Formula & Space group & Case & Functional & Remark & Calculated band gap [eV] & experiment \\
\hline
TiSnS$_{4}$ & P3m1, No. 156 & -3% biaxial (0001) strain at constant perpendicular cell length & HSE06+D3(BJ) & - & 0.89 & - \\
ScAgSe$_{2}$ & P-3m1, No. 164 & - & hybrid DFT (HSE06) & - & 1.54 & - \\
BaSrPd$_{4}$Sn$_{4}$ & P-1, No. 2 & - & PBEsol+DMFT & - & 0.00 & - \\
CsNiScBr$_{6}$ & P312, No. 149 & - & hybrid DFT (HSE06) & - & 3.78 & - \\
NaSe & P6$_{3}$/mmc, No. 194 & (11-20) surface plane, film thickness 9.3 Å & HISS & - & 2.09 & - \\
ZnSb$_{4}$O$_{9}$ & P2/c, No. 13 & - & hybrid DFT (HSE06) & - & 3.56 & - \\
Sc$_{6}$AgZn$_{5}$ & Cmmm, No. 65 & - & DFT (r2SCAN) & - & 0.00 & - \\
Na$_{2}$O & P4$_{2}$/mnm, No. 136 & - & LMBJ & - & 5.22 & - \\
PtRhB$_{2}$ & I-4m2, No. 119 & at 3 GPa & hybrid DFT (HSE06) & - & 0.00 & - \\
K$_{17}$Be$_{4}$As$_{8}$ & R-3m, No. 166 & nonmagnetic calculation & HSE06+D3 & - & 0.00 & - \\
ZnInGaSe2S2 & P1 & - & DFT (r2SCAN) & - & 2.03 & - \\
SrMg$_{9}$Al$_{2}$ & I4$_{1}$/amd, No. 141 & - & DFT (r2SCAN) & - & 0.00 & - \\
Ta2VO7 & Cc & - & r²SCAN+U+rVV10 & - & 1.25 & - \\
TlMnSnBr$_{6}$ & P312, No. 149 & - & hybrid DFT (HSE06) & - & 0.81 & - \\
B$_{3}$As$_{2}$Sb & P3m1, No. 156 & - & WC & - & 0.64 & - \\
Mn$_{2}$HgC & R-3m, No. 166 & - & AM05 & - & 0.00 & - \\
Au$_{3}$SbTe & R3m, No. 160 & - & hybrid DFT (HSE06) & - & 0.00 & - \\
RaEuTe$_{2}$ & R-3m, No. 166 & - & r²SCAN+rVV10 & - & 0.00 & - \\
ordered SnTe$_{0.2}$Se$_{0.8}$ & I4, No. 79 & - & r²SCAN+rVV10 & - & 0.45 & SnTe0.2Se0.8 (alloy, Pnma): optical gap = 0.6 eV (298 K, Te content approximately 20%, near solubility limit) \\
Mg$_{2}$Zn$_{3}$S$_{2}$SeTe$_{2}$ & Cm, No. 8 & - & DFT (PBEsol) & - & 1.21 & - \\
K3Mg2Br7 & Cmmm & - & r²SCAN+rVV10 & - & 4.06 & - \\
Pb$_{3}$HgSSe$_{3}$ & Cm, No. 8 & - & hybrid DFT (HSE06) & - & 1.08 & - \\
Ti2PdTe3Se3 & R3 & - & rVV10 & doubtful: the gap is so narrow that the bands may be crossed or inverted & 0.02 & - \\
PuNbO$_{4}$ & C2/c, No. 15 & - & r²SCAN+U & - & 1.49 & - \\
PdAgSn$_{2}$ & P-3m1, No. 164 & (11-20) surface plane, film thickness 10.4 Å & hybrid DFT (HSE06) & - & 0.00 & - \\
B2NP & P3m1 & +3% biaxial strain in the (10-10) plane, other dimensions held & GFN1-xTB (tight binding) & - & 0.53 & - \\
Mg$_{2}$SnPbS$_{2}$Se$_{2}$ & Cm, No. 8 & uniaxial [001] strain of +2% & r²SCAN+rVV10+SOC & - & 1.08 & - \\
ZnBe$_{4}$S$_{2}$Se$_{3}$ & Imm2, No. 44 & - & hybrid DFT (HSE06) & - & 3.33 & - \\
Sc3Al2GaN6 & P3m1 & - & HISS & - & 4.69 & - \\
KGd3O4Br2 & P4/mmm & - & hybrid DFT (HSE06) & - & 2.78 & - \\
LiBaAgS$_{2}$ & Cmme, No. 67 & - & hybrid DFT (HSE06) & - & 2.22 & - \\
ScRu$_{2}$P$_{2}$ & I4/mmm, No. 139 & - & HISS & - & 0.00 & - \\